Computed values

According to DFT-PBEsol, YLu2ScO6 in P1 has a θ_D from the mean sound velocity of 438.2 K.
According to DFT-HSE06, MgZr2Rh in P4mm has a θ_D from the mean sound velocity of 360.3 K.
At the PET-OMAD-S (machine-learned potential) level, GaAl5Sb5As in Cm shows a θ_D from the mean sound velocity of 281.5 K.
According to DFT-PBEsol, Ti2BTe in R-3m has a θ_D from the mean sound velocity of 471.8 K.
At the DFT-r2SCAN level, LaPdAs2 in R-3m (remark: doubtful: it relaxed to a cell whose proportions differ from the given one's by over 8%) shows a θ_D from the mean sound velocity of 138.9 K.
At the GFN1-xTB (tight binding) level, Al3BP4 in Cm shows a θ_D from the mean sound velocity of 525.3 K.